Simulation summary

formula, symmetry, system, functional, remark, result
TiFe4In, F-43m, +2.4% biaxial strain in the (111) plane, PBEsol+DMFT, -, largest local d moment surviving at long times in the paramagnet 1.228 μB; largest instantaneous d-electron local moment 2.097 μB; m*/m_band 2.725
tetragonal Cu15Zn4In, P4/mmm, -, r²SCAN, -, ΔHf -0.05 eV per atom
MgMoB4, Immm, -, r²SCAN, -, reflectivity (450 nm) 33 %; reflectivity (550 nm) 44 %; reflectivity (633 nm) 49 %; reflectivity (650 nm) 50 %
tetragonal Rh2UO6, P42/mnm, T/K = 300, r²SCAN, -, intragrain lattice thermal conductivity along a for a grain size of 100 nm 12 W/m-K; lattice contribution to the thermal conductivity along b within one grain of size 100 nm 12 W/m-K; lattice thermal conductivity κL of an individual 100 nm crystallite along the c axis 12 W/m-K
Mg4As7P, P1, -, PBEsol, -, electron band mass 0.47 m0
Hf3Zr6Ti3Fe2Se4, P31m, at 1.5 GPa, r2SCAN+rVV10, -, average volume per atom 18.0 Å³ per atom
Si (silicon), -, P–vacancy complex (P_Si–V_Si), r²SCAN, -, donor level (0/+1) above Ev 0.05 eV; acceptor level (-1/0) above Ev 0.58 eV
monoclinic CrTa2O5N, Cm, -, r2SCAN+U, -, average volume per atom 11.2 Å³ per atom
tetragonal Mg3WAu12, P4/mmm, -, r²SCAN, -, ΔHf -0.11 eV per atom
triclinic Fe4Ge, P-1, -, r²SCAN, -, μ_0M_s 1.99 T; spin polarization at the Fermi level 0.0 %
Ge (germanium), -, C–vacancy complex (C_Ge–V_Ge), r²SCAN, -, "binding energy of the complex ((C_Ge-V_Ge)[0] formed from C_Ge[0] + V_Ge[0], isolated defects minus complex) 0.12 eV; binding energy of the complex ((C_Ge-V_Ge)[-1] formed from C_Ge[0] + V_Ge[-1], isolated defects minus complex) 0.14 eV; binding energy of the complex ((C_Ge-V_Ge)[-2] formed from C_Ge[0] + V_Ge[-2], isolated defects minus complex) 0.13 eV; binding energy of the complex ((C_Ge-V_Ge)[-3] formed from C_Ge[0] + V_Ge[-3], isolated defects minus complex) 0.12 eV"
orthorhombic BeSnN2, Pna21, -, r²SCAN, -, Fröhlich coupling constant α for electrons 0.481; polaron binding energy E_pol (electron) 42 meV; polaron effective mass m*p (electron) 0.26 m0; Fröhlich coupling constant α for holes 1.05; h⁺ polaron binding energy 93 meV
barium zirconate (110) (Pm-3m) deposited on lanthanum yttrium oxide (100) (Pnma), -, -, r2SCAN+rVV10, -, work of separation (WoS) 2.73 J m⁻²; shortest distance across the interface 2.11 Å; interface dipole potential 0.422 eV
orthorhombic La4Ni3Sn, Pmm2, -, r²SCAN, -, interband ε2 at 3 eV 14; interband ε2 at 5 eV 6.3
sinoite (disilicon dinitride oxide), -, Cu substitutional on Si (Cu_Si), HSE06, -, triple acceptor level (-3/-2) above Ev 5.62 eV; triple acceptor level (-3/-2) below Ec 0.97 eV
cubic La4AuGa12, Im-3m, -, r²SCAN, -, average net Bader charge per La atom 1.33 e; average net Bader charge per Au atom -0.98 e; average net Bader charge per Ga atom -0.36 e
trigonal TiVAt6, P-31m, -, r2SCAN+rVV10, -, me* (∥ ab) 2.1 m0; electron effective mass along c 1.6 m0
hexagonal Nb4C2SbS, P-6m2, -, r²SCAN, -, ratio of absorption cross-section to particle volume for a small sphere suspended in water at wavelengths of 400 to 700 nm 18 μm²/μm³; ratio of absorption cross-section to particle volume for a small sphere suspended in water at wavelengths of 700 to 1350 nm 3.9 μm²/μm³
RuBi4Br2, I4/m, +1% biaxial strain in the (110) plane, r2SCAN+D3(BJ), "doubtful: the cells may differ in a second way, such as a distortion that only some of them made, so their differences needn't come from the stated change", average volume per atom 31.6 Å³ per atom
orthorhombic Sc4Ga3Sn, Imm2, -, isotropic Eliashberg theory in r2SCAN, -, isotropic Eliashberg Tc 0.0 K
monoclinic Ti4Ge3Si, P21/m, "(001) slab, terminated by Ge over Ti", r²SCAN, -, vacuum work function 4.84 eV
MgAs4(100) (P41212) deposited on cadmium telluride (110) (F-43m), -, -, r2SCAN+rVV10, -, work of separation (WoS) 0.350 J m⁻²; shortest distance across the interface 2.60 Å; interface dipole potential -0.304 eV
orthorhombic TaV3Mn4, Pmmm, -, r²SCAN, -, Re(ε) at 633 nm 6.7; imaginary part of the dielectric function at 633 nm 19
orthorhombic La2SiN3, Cmce, -, r²SCAN, -, avg. Bader vol. (La) 20.1 Å3; avg. Bader vol. (Si) 3.3 Å3; avg. Bader vol. (N) 15.4 Å3
Rb2Co2PdS4, C2/m, -, r²SCAN, -, hull distance 35 meV/atom; cohesive energy Ec 3.80 eV per atom; mass density 4.14 g/cc
monoclinic CuMn(PO4)2, P21/m, T/K = 600, r2SCAN+U, -, cutoff frequency for 50% of the phonon heat transport 73 cm^-1; cutoff frequency for 90% of the phonon heat transport 351 cm^-1
hexagonal In2Ta3S6, P-62m, (0001) slab, r²SCAN, -, γ_surf 0.02 J m⁻²
orthorhombic CsTbBeSe3, Cmcm, -, r2SCAN+rVV10, -, ΔHf -1.66 eV per atom
cubic NbCoPb, F-43m, -, PBEsol, without LO-TO splitting, top zone-centre optical mode 243 cm^-1
HoPt3, Pm-3m, -, r²SCAN, -, Fermi-level DOS projected onto Ho 5d orbitals (per eV per Ho atom) 0.25; Fermi-level DOS projected onto Pt 5d orbitals (per eV per Pt atom) 0.76
Ba2Re6S11, R-3c, "(01-12) surface, ending in half a plane of S over BaS, from the bulk band edges", HSE06, -, surface electron affinity (EA) 2.77 eV
trigonal Cs2MnCdBr6, P-3m1, 1/1 SL, PET-OMat-S (machine-learned potential), -, ΔHf -1.40 eV per atom